DFT results

According to DFT (r2SCAN), TiCu2 (110) in Cmcm, orthorhombic (Cu termination above Ti) has a sphere-integrated magnetic moment of the topmost titanium atoms of 0.68 Bohr magnetons.

At the PBE0 level, BaPb3Te4 in Cmmm shows a calculated minimum vertical band gap of 2.052 eV.

According to hybrid DFT (HSE06), the Si_N–O_N center in β-silicon nitride in P6_3/m, hexagonal (remark: some electrons of O_N–Si_N(-4) may be the host's own; O_N–Si_N(-4) may not be converged; the host may rearrange around O_N(-3); some electrons of O_N(-3) may be the host's own) has a pair binding energy for Fermi level at the conduction band minimum (energy released on pairing) of 0.10 eV.

According to DFT (r2SCAN), Ta5GaGe2 in I4/mcm, tetragonal has a N(E_F) including spin-orbit coupling of 0.11 per eV per atom.

At the r²SCAN+rVV10 level, Cs2Ni3Te4 in Fmmm shows a m_e* along a of 0.57 m0, an electron effective mass along the c axis of 1.3 m0 and a b-axis electron effective mass of 1.3 m0.

According to DFT (r2SCAN), Nd2US5 in Pnma, orthorhombic (remark: 4f levels left out) has a calculated minimum direct energy gap of 0.25 eV.

At the r²SCAN with HSE06 band edges level, S vacancy in Sr2SiS4 in P21/m (site 4f at 0.01 0.5 0.74) (remark: further charges may be stable; By its imaginary polar vibration the perfect crystal would distort at 0 K, and these numbers are for the undistorted form) shows a no-phonon line energy for hole trapping by the defect in charge state +1 of 2.01 eV and a classical barrier height E_b for nonradiative h⁺ capture at q = +1 of 0.01 eV.

At the r²SCAN with HSE06 band edges level, F on O's site in Li2Ti6O13 in C2/m (site 4i at 0.16 0 0.9) (remark: further charges may be stable) shows a number of unpaired electrons (q = +1) of 0.00 and a number of unpaired electrons (q = 0) of 1.